{"compound": "monoclinic Ca8Y7Bi8GaSe32", "space_group": "#8", "method": "HSEsol", "cell volume V [Å³]": 3124, "number of atoms in the cell": 112, "volume per atom [Å³]": 27.89}